Task: estimate the DFT (r2SCAN) result for TiScSi (space group #189).
Answer: absorption of a small sphere in water (400 to 700 nm) 15 μm²/μm³ and absorption of a small sphere in water (700 to 1350 nm) 5.6 μm²/μm³

Task: estimate the r²SCAN+rVV10 result for AgY$_8$Ge$_3$Te$_4$ (space group #166).
Answer: absorption of a small sphere in water (400 to 700 nm) 15 μm²/μm³ and absorption of a small sphere in water (700 to 1350 nm) 7.5 μm²/μm³

Task: estimate the DFT (r2SCAN) result for InAuHf (space group #139).
Answer: absorption of a small sphere in water (400 to 700 nm) 9.4 μm²/μm³ and absorption of a small sphere in water (700 to 1350 nm) 4.1 μm²/μm³

Q: What does DFT (r2SCAN) give for Al$_4$Sr$_5$ (space group #12)?
A: The absorption of a small sphere in water (400 to 700 nm) is 28 μm²/μm³ and the absorption of a small sphere in water (700 to 1350 nm) is 7.2 μm²/μm³.